MnAu2Sn (Fm-3m) by MACE-MPA-0 (machine-learned potential) → cell volume V (Z = 4) 302.1 Å³
TiNiSi (F-43m) by DFT-PBEsol → unit cell volume (Z = 4) 167.8 Å³
Zr$_3$HfSSe$_7$ (P3m1) by rVV10 → conventional cell volume 307.2 Å³, number of formula units Z 1
In$_3$O$_4$I (P4/mmm) by DFT (r2SCAN) → unit-cell volume 134.0 Å³, number of atoms in the cell 8
InAg$_2$CuBa (I4mm) by DFT (r2SCAN) → cell volume V 243.6 Å³, number of formula units Z 2
Au$_3$RbTe$_2$ (P$\bar{3}$m1) by optPBE-vdW (remark: doubtful: it relaxed to a cell whose proportions differ from the given one's by over 8%) → unit-cell volume (6 atoms) 207.4 Å³
Bi$_4$Ba$_8$O$_{17}$ (P1) by DFT (r2SCAN) → unit cell volume (29 atoms) 530.4 Å³, volume per atom 18.29 Å³
Pb$_3$SeO$_4$I$_2$ (Amm2) by CAM-B3LYP → volume of the unit cell (Z = 2) 456.8 Å³, volume per atom 22.84 Å³